{"compound": "non-crystalline Co₅₆Fe₂₃B₂₁", "method": "r²SCAN", "remark": "a learned potential made the glass; this method failed its lab check", "lattice component of the thermal conductivity at 300 K [W/(m K)]": 0.91}
{"compound": "non-crystalline Fe₈₂Co₆B₁₂", "method": "r²SCAN", "remark": "a learned potential made the glass; this method failed its lab check", "lattice component of the thermal conductivity at 300 K [W/(m K)]": 1}
{"compound": "non-crystalline Fe₈₀Si₇B₁₃", "method": "r²SCAN", "remark": "a learned potential made the glass; this method failed its lab check", "lattice component of the thermal conductivity at 300 K [W/(m K)]": 0.95}